(101) tetragonal W5Si3 surface in No. 140
functional: DFT (r2SCAN)
γ_surf: 2.32 J/m2

(001) orthorhombic Ca2Ge surface in No. 62
functional: DFT (r2SCAN)
γ_surf: 0.72 J/m2